Calculated properties

We ran DFT-r2SCAN on Ta2MoGa (space group P4/mmm) and found that its ε2 at 0.5 eV excluding the intraband (Drude) term is 23, its ε2 at 0.75 eV excluding the intraband (Drude) term is 38, its ε2 at 1 eV excluding the intraband (Drude) term is 44, its ε2 at 1.25 eV excluding the intraband (Drude) term is 35, its ε2 at 1.5 eV excluding the intraband (Drude) term is 32 and its ε2 at 2 eV excluding the intraband (Drude) term is 27.
When Hf4InSiC2 (space group P-6m2) is calculated with DFT-r2SCAN, the ε2 at 3 eV excluding the intraband (Drude) term is 12 and the ε2 at 5 eV excluding the intraband (Drude) term is 8.5.
When CuAuBe4 (space group F-43m) is calculated with DFT-r2SCAN, the ε2 at 0.5 eV excluding the intraband (Drude) term is 32, the ε2 at 0.75 eV excluding the intraband (Drude) term is 26, the ε2 at 1 eV excluding the intraband (Drude) term is 26, the ε2 at 1.25 eV excluding the intraband (Drude) term is 17, the ε2 at 1.5 eV excluding the intraband (Drude) term is 16 and the ε2 at 2 eV excluding the intraband (Drude) term is 14.
When Zr2Mn3Ir (space group R-3m) is calculated with DFT-r2SCAN, the ε2 at 0.5 eV excluding the intraband (Drude) term is 52, the ε2 at 0.75 eV excluding the intraband (Drude) term is 35, the ε2 at 1 eV excluding the intraband (Drude) term is 30, the ε2 at 1.25 eV excluding the intraband (Drude) term is 27, the ε2 at 1.5 eV excluding the intraband (Drude) term is 28 and the ε2 at 2 eV excluding the intraband (Drude) term is 27.
We ran DFT-r2SCAN on YAuIn3 (space group I4mm) and found that its ε2 at 0.5 eV excluding the intraband (Drude) term is 40, its ε2 at 0.75 eV excluding the intraband (Drude) term is 51, its ε2 at 1 eV excluding the intraband (Drude) term is 38, its ε2 at 1.25 eV excluding the intraband (Drude) term is 30, its ε2 at 1.5 eV excluding the intraband (Drude) term is 37 and its ε2 at 2 eV excluding the intraband (Drude) term is 28.
When MnGeON (space group P4/nmm) is calculated with r2SCAN+rVV10, the ε2 at 3 eV excluding the intraband (Drude) term is 7.6 and the ε2 at 5 eV excluding the intraband (Drude) term is 5.4.
When Ba3Ga3Ge2 (space group Cmcm) is calculated with DFT-r2SCAN, the ε2 at 3 eV excluding the intraband (Drude) term is 13 and the ε2 at 5 eV excluding the intraband (Drude) term is 6.6.
When SrAlP (space group Pnma) is calculated with DFT-r2SCAN, the ε2 at 3 eV excluding the intraband (Drude) term is 13 and the ε2 at 5 eV excluding the intraband (Drude) term is 9.0.
When Mg4Au5Ga (space group P4/mmm) is calculated with DFT-r2SCAN, the ε2 at 3 eV excluding the intraband (Drude) term is 3.5 and the ε2 at 5 eV excluding the intraband (Drude) term is 3.1.
When FeCo2Pt (space group I-4m2) is calculated with DFT-r2SCAN, the ε2 at 0.5 eV excluding the intraband (Drude) term is 73, the ε2 at 0.75 eV excluding the intraband (Drude) term is 39, the ε2 at 1 eV excluding the intraband (Drude) term is 33, the ε2 at 1.25 eV excluding the intraband (Drude) term is 25, the ε2 at 1.5 eV excluding the intraband (Drude) term is 24 and the ε2 at 2 eV excluding the intraband (Drude) term is 25.
We ran DFT-r2SCAN on CaTaNbIr2 (space group I-4m2) and found that its ε2 at 3 eV excluding the intraband (Drude) term is 12 and its ε2 at 5 eV excluding the intraband (Drude) term is 14.
When Ca2MgCu2 (space group C2/c) is calculated with DFT-r2SCAN, the ε2 at 0.5 eV excluding the intraband (Drude) term is 118, the ε2 at 0.75 eV excluding the intraband (Drude) term is 53, the ε2 at 1 eV excluding the intraband (Drude) term is 33, the ε2 at 1.25 eV excluding the intraband (Drude) term is 22, the ε2 at 1.5 eV excluding the intraband (Drude) term is 13 and the ε2 at 2 eV excluding the intraband (Drude) term is 6.5.
We ran DFT-r2SCAN on MgAgAu2 (space group Fm-3m) and found that its ε2 at 3 eV excluding the intraband (Drude) term is 2.1 and its ε2 at 5 eV excluding the intraband (Drude) term is 3.3.
We ran DFT-r2SCAN on Sc2Pt3AuSi4 (space group P-4m2) and found that its ε2 at 0.5 eV excluding the intraband (Drude) term is 39, its ε2 at 0.75 eV excluding the intraband (Drude) term is 25, its ε2 at 1 eV excluding the intraband (Drude) term is 19, its ε2 at 1.25 eV excluding the intraband (Drude) term is 20, its ε2 at 1.5 eV excluding the intraband (Drude) term is 16 and its ε2 at 2 eV excluding the intraband (Drude) term is 14.
We ran DFT-r2SCAN on Y2Ni2Cu (space group C2/c) and found that its ε2 at 0.5 eV excluding the intraband (Drude) term is 75, its ε2 at 0.75 eV excluding the intraband (Drude) term is 50, its ε2 at 1 eV excluding the intraband (Drude) term is 37, its ε2 at 1.25 eV excluding the intraband (Drude) term is 30, its ε2 at 1.5 eV excluding the intraband (Drude) term is 27 and its ε2 at 2 eV excluding the intraband (Drude) term is 19.
When Nb2VSi6 (space group C222) is calculated with DFT-r2SCAN, the ε2 at 3 eV excluding the intraband (Drude) term is 20 and the ε2 at 5 eV excluding the intraband (Drude) term is 20.